Simulation summary

When tetragonal Co$_3$Ti (I4/mmm, No. 139) is calculated with TM, the conventional cell volume (8 atoms) is 92.21 Å³.

When Pb2SiC (Pmm2) is calculated with PET-MAD-S 1.6 (machine-learned potential), the unit cell volume (Z = 1) is 97.42 Å³ and the volume per atom is 24.35 Å³.

When tetragonal La$_2$SbTe$_3$ (P-4m2, No. 115) is calculated with r2SCAN+rVV10, the volume of the conventional unit cell (6 atoms) is 188.5 Å³.

We ran MACE-MPA-0 (machine-learned potential) on orthorhombic Sn$_4$La$_3$ (Cmcm, No. 63) and found that its cell volume is 869.3 Å³ and its number of atoms in the cell is 28.

We ran r2SCAN+rVV10 on tetragonal SnNi$_5$Se$_2$ (I4/mmm, No. 139) and found that its cell volume (16 atoms) is 242.3 Å³ and its volume per atom is 15.15 Å³.

We ran MEAM (force field) on orthorhombic Ni$_5$Fe$_3$ (Cmmm, No. 65) and found that its cell volume (16 atoms) is 182.0 Å³.

We ran r2SCAN+rVV10+SOC on rhombohedral Pb$_3$CdS$_3$Se (R3m, No. 160) and found that its unit cell volume (hexagonal axes) is 601.7 Å³, its number of formula units Z is 3 and its volume per atom is 25.07 Å³.

We ran PET-OMAD-S (machine-learned potential) on orthorhombic WTa$_5$Si$_8$ (Amm2, No. 38) and found that its unit cell volume (28 atoms) is 413.6 Å³.

We ran r2SCANh on AgCu15Zn8Si8S32 (P1) and found that its cell volume (Z = 1) is 1160 Å³ and its volume per atom is 18.13 Å³.

We ran GGA-PBEsol on triclinic InAuTeSe (P1, No. 1) and found that its conventional cell volume is 221.1 Å³ and its number of atoms in the cell is 8.

When orthorhombic PbLiCl$_3$ (Cmcm, No. 63) is calculated with r2SCAN+rVV10, the conventional cell volume (20 atoms) is 441.0 Å³ and the volume per atom is 22.05 Å³.

We ran GGA-PBEsol on tetragonal HfO$_2$ and found that its unit-cell volume is 65.59 Å³ and its number of formula units Z is 2.

We ran r2SCAN+rVV10 on hexagonal ZnCaSi (P6$_3$/mmc, No. 194) and found that its unit-cell volume (6 atoms) is 124.7 Å³.

We ran GGA-PBE on hexagonal IrMo (P-6m2, No. 187) and found that its unit-cell volume (2 atoms) is 30.01 Å³.

When triclinic TiGa$_2$MgO$_6$ (P-1, No. 2) is calculated with r2SCAN+rVV10, the unit-cell volume is 215.8 Å³, the number of atoms in the cell is 20 and the volume per atom is 10.79 Å³.

We ran GGA-PBEsol on CuGe (Immm) and found that its volume of the conventional unit cell is 121.9 Å³ and its number of atoms in the cell is 8.

We ran rVV10 on cubic CSe$_2$ (Pa-3, No. 205) and found that its volume of the unit cell is 347.3 Å³ and its number of atoms in the cell is 12.

When rhombohedral Zn$_2$CdMg$_2$O$_5$ (R3m, No. 160) is calculated with PBEsol0, the volume of the conventional unit cell (hexagonal axes, 30 atoms) is 370.4 Å³.

We ran r²SCAN on monoclinic TiBa$_2$O$_4$ and found that its unit-cell volume is 497.6 Å³ and its number of atoms in the cell is 28.

When trigonal Ru$_3$WN$_4$ (P3m1, No. 156) is calculated with GGA-PBEsol, the volume of the unit cell (Z = 1) is 86.92 Å³.

We ran GGA-PBEsol on Cu3SbSe4 (Fmm2) and found that its unit cell volume is 711.9 Å³ and its number of atoms in the cell is 32.

We ran r²SCAN on trigonal In$_7$K$_2$ (P-3m1, No. 164) and found that its unit cell volume is 267.0 Å³, its number of formula units Z is 1 and its volume per atom is 29.67 Å³.

We ran HSE03 on rhombohedral LiICl$_2$ (R-3m, No. 166) and found that its unit cell volume (hexagonal axes) is 458.5 Å³ and its number of atoms in the cell is 12.

When triclinic Cr$_2$MnSe$_4$ (P-1, No. 2) is calculated with HISS (remark: doubtful), the conventional cell volume (7 atoms) is 145.2 Å³.

We ran r²SCAN on CrGe (Pnma) and found that its cell volume is 121.3 Å³ and its number of atoms in the cell is 8.

When rhombohedral SnMgAg$_2$Cl$_6$ (R3, No. 146) is calculated with r²SCAN, the unit-cell volume (hexagonal axes, Z = 3) is 739.3 Å³.

When orthorhombic NiGe (Pnma, No. 62) is calculated with GGA-PBEsol, the conventional cell volume (8 atoms) is 104.8 Å³.

We ran r²SCAN on tetragonal Ru$_3$MnTi$_2$Si$_2$ (P-4m2, No. 115) and found that its unit-cell volume (8 atoms) is 103.5 Å³ and its volume per atom is 12.94 Å³.

We ran HSE on triclinic NbSbO$_5$ (P-1, No. 2) and found that its unit cell volume (Z = 2) is 166.0 Å³.

When trigonal Pt$_2$Ir (P-3m1, No. 164) is calculated with r2SCAN+SOC, the volume of the conventional unit cell (Z = 1) is 44.80 Å³.

We ran GGA-PBEsol on TiTaRe3 (Fmm2) and found that its unit cell volume is 304.0 Å³ and its number of formula units Z is 4.

When tetragonal In$_3$CdY$_4$ (P4/mmm, No. 123) is calculated with r²SCAN, the volume of the unit cell is 210.8 Å³ and the number of atoms in the cell is 8.